Calculated properties

Within DFT-r2SCAN, Er2Rh3Ge in R-3m is found to have an Er-5d N(E_F) per eV per Er atom of 0.43, a Rh-4d N(E_F) per eV per Rh atom of 0.44, a Ge-4s N(E_F) per eV per Ge atom of 0.028 and a Ge-4p N(E_F) per eV per Ge atom of 0.42.

Rb2YbP2O7 in C2/c was studied in DFT-r2SCAN, where its Yb-5d N(E_F) per eV per Yb atom equals 0.00, its Yb-4f N(E_F) per eV per Yb atom equals 1.57, its P-3p N(E_F) per eV per P atom equals 0.001 and its O-2p N(E_F) per eV per O atom equals 0.001.

Within DFT-r2SCAN, LaMnFeP2 in I-4m2 is found to have a La-5d N(E_F) per eV per La atom of 0.35, a La-4f N(E_F) per eV per La atom of 0.053, a Mn-3d N(E_F) per eV per Mn atom of 0.44, a Fe-3d N(E_F) per eV per Fe atom of 0.72 and a P-3p N(E_F) per eV per P atom of 0.097.

Within DFT-r2SCAN, ErTiSi in P4/nmm is found to have an Er-5d N(E_F) per eV per Er atom of 0.54, a Ti-3d N(E_F) per eV per Ti atom of 0.51 and a Si-3p N(E_F) per eV per Si atom of 0.10.